{"formula": "KHCO3 (potassium bicarbonate)", "sg": "P1, #1", "xc": "PBEsol", "highest effective piezoelectric constant e33 along any direction [C/m²]": 0.88, "largest longitudinal piezoelectric strain constant d33* [pC/N]": 33.0, "max. g33 over all orientations [mV m/N]": 441.3, "maximum shear piezoelectric coefficient over all crystal orientations [pC/N]": 65.0, "dh [pC/N]": 8.8, "largest squared coupling factor for thickness-extensional (TE) vibration of a plate [%]": 21.7}
{"formula": "carbon nitride imide (C2HN3)", "xc": "PBEsol", "highest effective piezoelectric constant e33 along any direction [C/m²]": 1.54, "largest longitudinal piezoelectric strain constant d33* [pC/N]": 2.4, "max. g33 over all orientations [mV m/N]": 30.2, "maximum shear piezoelectric coefficient over all crystal orientations [pC/N]": 4.3, "dh [pC/N]": 2.4, "largest squared coupling factor for thickness-extensional (TE) vibration of a plate [%]": 4.5}